Y₆SnAs₂Te₃ in C2/m / r2SCAN+rVV10 / mean Bader effective charge QB of Y: 1.72 e / mean Bader effective charge QB of Sn: -1.99 e / mean Bader effective charge QB of As: -1.99 e / mean Bader effective charge QB of Te: -1.45 e
Bi₃CmS₆ in P2₁/m / r2SCAN+rVV10 / mean Bader effective charge QB of Bi: 1.37 e / mean net atomic charge of curium from Bader analysis: 1.87 e / mean Bader effective charge QB of S: -1.00 e
KAu(IO3)4 in C2 / r²SCAN / mean Bader effective charge QB of K: 0.90 e / mean Bader effective charge QB of Au: 1.27 e / mean Bader effective charge QB of I: 2.68 e / mean Bader effective charge QB of O: -1.07 e
BaYPd10 in Pmmm / r²SCAN / mean Bader effective charge QB of Ba: 1.31 e / mean Bader effective charge QB of Y: 1.91 e / mean Bader effective charge QB of Pd: -0.32 e
C₉H₁₀ClNO₃ in Cc / r2SCAN+rVV10 / mean Bader effective charge QB of C: 0.29 e / mean Bader effective charge QB of H: 0.27 e / mean Bader effective charge QB of O: -1.22 e / mean Bader effective charge QB of N: -1.30 e / mean Bader effective charge QB of Cl: -0.28 e
K₂Na₃GaBr₆ in C2/m / r2SCAN+rVV10 / mean Bader effective charge QB of K: 0.83 e / mean Bader effective charge QB of Na: 0.88 e / mean Bader effective charge QB of Ga: 0.66 e / mean Bader effective charge QB of Br: -0.82 e
BaSr2Sn3O9 in C2 / r²SCAN / mean Bader effective charge QB of Ba: 1.57 e / mean Bader effective charge QB of Sr: 1.63 e / mean Bader effective charge QB of Sn: 2.59 e / mean Bader effective charge QB of O: -1.40 e
CeFe₄Al₈ in I4/mmm / r²SCAN / mean Bader effective charge QB of Ce: 1.24 e / mean Bader effective charge QB of Fe: -1.62 e / mean Bader effective charge QB of Al: 0.65 e
Cs₇Fe₄S₈ in Cc / r2SCAN+rVV10 / mean Bader effective charge QB of Cs: 0.79 e / mean Bader effective charge QB of Fe: 0.95 e / mean Bader effective charge QB of S: -1.16 e
RbTl2UI8 in P-1 / r2SCAN+U / mean Bader effective charge QB of Rb: 0.86 e / mean Bader effective charge QB of Tl: 0.61 e / mean Bader effective charge QB of U: 2.01 e / mean Bader effective charge QB of I: -0.51 e
Ca₂Ni₂Ge in Fdd2 / r²SCAN / mean Bader effective charge QB of Ca: 1.30 e / mean Bader effective charge QB of Ni: -0.86 e / mean Bader effective charge QB of Ge: -0.89 e
ammonium azide in Pmna / r2SCAN+rVV10 / mean Bader effective charge QB of N: -0.50 e / mean Bader effective charge QB of H: 0.50 e
GaRh₂O₆ in P4₂/mnm / r²SCAN / mean Bader effective charge QB of Ga: 2.04 e / mean Bader effective charge QB of Rh: 1.78 e / mean Bader effective charge QB of O: -0.94 e
Ge₄Te₉ in Pca2₁ / r2SCAN+rVV10 / mean Bader effective charge QB of Ge: 0.42 e / mean Bader effective charge QB of Te: -0.19 e
Hg·NH₃ in Aem2 / r2SCAN+rVV10 / mean Bader effective charge QB of Hg: 0.01 e / mean Bader effective charge QB of N: -1.18 e / mean Bader effective charge QB of H: 0.39 e
PtZnAl₂ in Cmcm / r²SCAN / mean Bader effective charge QB of Pt: -3.13 e / mean Bader effective charge QB of Zn: 0.29 e / mean Bader effective charge QB of Al: 1.42 e
BaFe₃Ge₂ in P6₃/mmc / r²SCAN / mean Bader effective charge QB of Ba: 1.14 e / mean Bader effective charge QB of Fe: 0.12 e / mean Bader effective charge QB of Ge: -0.75 e
copper gallium diselenide in P3m1 / r²SCAN / mean Bader effective charge QB of Cu: 0.42 e / mean Bader effective charge QB of Ga: 1.00 e / mean Bader effective charge QB of Se: -0.71 e
MgZr₂Al in P4/mmm / r²SCAN / mean Bader effective charge QB of Mg: 1.43 e / mean Bader effective charge QB of Zr: 0.13 e / mean Bader effective charge QB of Al: -1.69 e
K4TlI5 in I4/mmm / r2SCAN+rVV10 / mean Bader effective charge QB of K: 0.83 e / mean Bader effective charge QB of Tl: 0.59 e / mean Bader effective charge QB of I: -0.78 e
RbMn₅Se₈ in C2/m / r²SCAN / mean Bader effective charge QB of Rb: 0.82 e / mean Bader effective charge QB of Mn: 1.19 e / mean Bader effective charge QB of Se: -0.85 e
Rb₂PaSi₃O₉ in P6₃/m / r²SCAN / mean Bader effective charge QB of Rb: 0.89 e / mean Bader effective charge QB of Pa: 2.79 e / mean Bader effective charge QB of Si: 3.32 e / mean Bader effective charge QB of O: -1.61 e
C₁₀H₁₃N₃O₆ in P1 / r2SCAN+rVV10 / mean Bader effective charge QB of C: 0.74 e / mean Bader effective charge QB of H: 0.31 e / mean Bader effective charge QB of O: -1.26 e / mean Bader effective charge QB of N: -1.30 e
RbSb in P2₁/c / r2SCAN+rVV10 / mean Bader effective charge QB of Rb: 0.74 e / mean Bader effective charge QB of Sb: -0.74 e
Ce₂CdN₂Se₂ in P4₂/nmc / r²SCAN / mean Bader effective charge QB of Ce: 2.02 e / mean Bader effective charge QB of Cd: 0.77 e / mean Bader effective charge QB of N: -1.40 e / mean Bader effective charge QB of Se: -1.01 e
Nb₆RuIn in Pm3̄ / r²SCAN / mean Bader effective charge QB of Nb: 0.42 e / mean Bader effective charge QB of Ru: -1.66 e / mean Bader effective charge QB of In: -0.89 e
C₁₂H₈O₂S in P2₁ / r2SCAN+rVV10 / mean Bader effective charge QB of C: 0.11 e / mean Bader effective charge QB of H: 0.09 e / mean Bader effective charge QB of O: -1.17 e / mean Bader effective charge QB of S: 0.27 e
Y2AgAl in P4/mmm / r²SCAN / mean Bader effective charge QB of Y: 1.51 e / mean Bader effective charge QB of Ag: -1.50 e / mean Bader effective charge QB of Al: -1.53 e
Sr2Al2Br in R-3m / r2SCAN+rVV10 / mean Bader effective charge QB of Sr: 1.37 e / mean Bader effective charge QB of Al: -0.90 e / mean Bader effective charge QB of Br: -0.94 e
Eu₃Zn₂Sb₃O₁₄ in R3̄m / r²SCAN / mean Bader effective charge QB of Eu: 2.12 e / mean Bader effective charge QB of Zn: 1.38 e / mean Bader effective charge QB of Sb: 3.10 e / mean Bader effective charge QB of O: -1.31 e
ErPdSi in Pmmn / r²SCAN / mean Bader effective charge QB of Er: 1.65 e / mean Bader effective charge QB of Pd: -1.15 e / mean Bader effective charge QB of Si: -0.50 e
Sc₄Rh₂AuIn in R3̄m / r²SCAN / mean Bader effective charge QB of Sc: 1.57 e / mean Bader effective charge QB of Rh: -1.78 e / mean Bader effective charge QB of Au: -1.77 e / mean Bader effective charge QB of In: -0.96 e